Crystal, Symmetry, Theory, Result
Cu2Ni2PdF10, #14, r²SCAN+U, magnetic moment 0.00 μB/formula unit
Cs2TlFeF6, #225, GGA-PBE, net moment 0.00 μB/formula unit
stronalsite (Na2SrAl4Si4O16), -, r²SCAN, net magnetic moment 0.00 μB per formula unit
FeGa3, #194, r²SCAN, magnetic moment per formula unit 0.00 μB